Simulation summary

Q: What does r2SCAN+U give for MgFe2F7 in P1?
A: The cell volume (20 atoms) is 234.8 Å³.

Q: What does DFT (PBEsol) give for ordered InSb0.25P0.75 in P-43m?
A: The cell volume (8 atoms) is 219.8 Å³.